Computed values

* Sr4BiS2 (Cmcm): hybrid DFT (HSE06) calculated band gap 0.63 eV
* Ni$_{3}$Sn$_{4}$ (100) on top of Cu (100): r2SCAN+rVV10 shortest distance across 2.39 Å
* La2Pt4In3Sn (P-4m2): DFT (r2SCAN) electrons per atom (filled shells, La 5d) 1.9, band centre from the Fermi level (filled shells, La 5d) -2.49 eV, electrons per atom (filled shells, La 4f) 0.2, band centre from the Fermi level (filled shells, La 4f) -1.83 eV, electrons per atom (filled shells, Pt 5d) 9.0, band centre from the Fermi level (filled shells, Pt 5d) -3.27 eV
* CsCl-type ZrCo, (211) surface: DFT (r2SCAN) surface energy 2.18 J/m2
* Na$_{3}$AsS$_{3}$ (P2$_{1}$3, no. 198), Na self-interstitial (Na$_\text{i}$), in the growth that favours it most: r2SCAN with HSE06 band edges (remark: further charges may be stable) formation energy with Fermi level in mid gap 1.52 eV
* YFe$_{4}$Al (F$\bar{4}$3m, no. 216): DFT (r2SCAN) electrons per atom (filled shells, Y 4d) 2.5, band centre from the Fermi level (filled shells, Y 4d) -2.43 eV, electrons per atom (filled shells, Fe 3d) 6.7, band centre from the Fermi level (filled shells, Fe 3d) -2.39 eV, electrons per atom (filled shells, Al 3p) 2.5, band centre from the Fermi level (filled shells, Al 3p) -2.98 eV
* BaLa8 (C2/m): r2SCAN+rVV10 formation energy 0.02 eV/atom
* ordered Sn$_{0.125}$Ge$_{0.875}$Se$_{0.125}$Te$_{0.875}$ (Cm, no. 8): PET-OMat-S (machine-learned potential) shear modulus (Hill average) 17.74 GPa, Young's modulus (Hill average) 44.35 GPa, Poisson's ratio (Hill average) 0.250, longitudinal speed of sound in a polycrystal 3.028 km/s, transverse speed of sound in a polycrystal 1.748 km/s, elastic Debye temperature 189.0 K